Formula & Space group & Case & Method & Remark & Result \\
\hline
Cs2PdF6 & Fm-3m & holes & r2SCAN + spin-orbit coupling & The holes are so heavy that they may hop rather than move in bands, which the calculation assumes & thermoelectric power at 900 K and a carrier density of 1e+18 cm⁻³ 940 μV K⁻¹; thermoelectric power at 900 K and a carrier density of 1e+19 cm⁻³ 741 μV K⁻¹; thermoelectric power at 900 K and a carrier density of 1e+20 cm⁻³ 543 μV K⁻¹; thermoelectric power at 900 K and a carrier density of 1e+21 cm⁻³ 345 μV K⁻¹ \\
La$_2$SiO$_4$(CN$_2$) & No. 14 & mobile holes (h⁺) & r2SCAN + spin-orbit coupling & - & thermoelectric power at 900 K and a carrier density of 1e+18 cm⁻³ 800 μV K⁻¹; thermoelectric power at 900 K and a carrier density of 1e+19 cm⁻³ 602 μV K⁻¹; thermoelectric power at 900 K and a carrier density of 1e+20 cm⁻³ 404 μV K⁻¹; thermoelectric power at 900 K and a carrier density of 1e+21 cm⁻³ 208 μV K⁻¹ \\
alpha-potassium octahydrotriborate & - & n-type conduction & HSE06 + spin-orbit coupling & - & thermoelectric power at 900 K and a carrier density of 1e+18 cm⁻³ -779 μV K⁻¹; thermoelectric power at 900 K and a carrier density of 1e+19 cm⁻³ -580 μV K⁻¹; thermoelectric power at 900 K and a carrier density of 1e+20 cm⁻³ -383 μV K⁻¹; thermoelectric power at 900 K and a carrier density of 1e+21 cm⁻³ -191 μV K⁻¹ \\
Ta12WO33 & C2 & electrons & HSE06 + spin-orbit coupling & - & thermoelectric power at 900 K and a carrier density of 1e+18 cm⁻³ -612 μV K⁻¹; thermoelectric power at 900 K and a carrier density of 1e+19 cm⁻³ -414 μV K⁻¹; thermoelectric power at 900 K and a carrier density of 1e+20 cm⁻³ -222 μV K⁻¹; thermoelectric power at 900 K and a carrier density of 1e+21 cm⁻³ -74 μV K⁻¹ \\
InSbO$_4$ (indium antimonate) & No. 14 & mobile holes (h⁺) & HSE06 + spin-orbit coupling & - & thermoelectric power at 900 K and a carrier density of 1e+18 cm⁻³ 760 μV K⁻¹; thermoelectric power at 900 K and a carrier density of 1e+19 cm⁻³ 562 μV K⁻¹; thermoelectric power at 900 K and a carrier density of 1e+20 cm⁻³ 366 μV K⁻¹; thermoelectric power at 900 K and a carrier density of 1e+21 cm⁻³ 190 μV K⁻¹ \\
Sr2Bi2O2Te3 & C2/m & electrons & HSE06 + spin-orbit coupling & - & thermoelectric power at 900 K and a carrier density of 1e+19 cm⁻³ -514 μV K⁻¹; thermoelectric power at 900 K and a carrier density of 1e+20 cm⁻³ -330 μV K⁻¹; thermoelectric power at 900 K and a carrier density of 1e+21 cm⁻³ -143 μV K⁻¹ \\
MoSeS (molybdenum sulfide selenide) & No. 164 & mobile holes (h⁺) & HSE06 + spin-orbit coupling & - & thermoelectric power at 900 K and a carrier density of 1e+18 cm⁻³ 599 μV K⁻¹; thermoelectric power at 900 K and a carrier density of 1e+19 cm⁻³ 415 μV K⁻¹; thermoelectric power at 900 K and a carrier density of 1e+20 cm⁻³ 220 μV K⁻¹; thermoelectric power at 900 K and a carrier density of 1e+21 cm⁻³ 66 μV K⁻¹ \\
ErAgSn & P63mc & holes & HSE06 & - & thermoelectric power at 900 K and a carrier density of 1e+18 cm⁻³ -27 μV K⁻¹; thermoelectric power at 900 K and a carrier density of 1e+19 cm⁻³ -27 μV K⁻¹; thermoelectric power at 900 K and a carrier density of 1e+20 cm⁻³ -25 μV K⁻¹; thermoelectric power at 900 K and a carrier density of 1e+21 cm⁻³ 13 μV K⁻¹ \\